Pd-In-Bi compound Pd9In2Bi (space group P4/mmm, tetragonal) / r2SCAN / bulk modulus: 155 GPa